Task: estimate the HSE06 + SOC result for electrons in Al2Se5 in C2/m.
Answer: maximum power factor divided by relaxation time at 300 K 11 ×10¹⁰ W/(m K² s), maximum power factor divided by relaxation time at 600 K 27 ×10¹⁰ W/(m K² s) and maximum power factor divided by relaxation time at 900 K 37 ×10¹⁰ W/(m K² s)

Q: What does r²SCAN + SOC give for holes in magnesium germanium diarsenide in I-42d?
A: The (PF/τ)_max (300 K, abs(S) ≥ 100 μV/K) is 7.3 ×10¹⁰ W/(m K² s).